{"formula": "Mg₃TeO₆", "sg": "R3̄", "case": "hole carriers", "xc": "HSE06 with spin–orbit coupling", "remark": "The holes are so heavy that they may hop rather than move in bands, which the calculation assumes", "thermoelectric power at 600 K and a carrier density of 1e+18 cm⁻³ [uV/K]": 820, "thermoelectric power at 600 K and a carrier density of 1e+19 cm⁻³ [uV/K]": 622, "thermoelectric power at 600 K and a carrier density of 1e+20 cm⁻³ [uV/K]": 423, "thermoelectric power at 600 K and a carrier density of 1e+21 cm⁻³ [uV/K]": 223}
{"formula": "WO2F2", "sg": "Pmc21", "case": "holes", "xc": "HSE06 with spin–orbit coupling", "thermoelectric power at 600 K and a carrier density of 1e+18 cm⁻³ [uV/K]": 682, "thermoelectric power at 600 K and a carrier density of 1e+19 cm⁻³ [uV/K]": 483, "thermoelectric power at 600 K and a carrier density of 1e+20 cm⁻³ [uV/K]": 285, "thermoelectric power at 600 K and a carrier density of 1e+21 cm⁻³ [uV/K]": 94}
{"formula": "InSiTe₃", "sg": "P3̄1m", "case": "hole carriers", "xc": "HSE06 with spin–orbit coupling", "thermoelectric power at 600 K and a carrier density of 1e+18 cm⁻³ [uV/K]": 551, "thermoelectric power at 600 K and a carrier density of 1e+19 cm⁻³ [uV/K]": 361, "thermoelectric power at 600 K and a carrier density of 1e+20 cm⁻³ [uV/K]": 210, "thermoelectric power at 600 K and a carrier density of 1e+21 cm⁻³ [uV/K]": 106}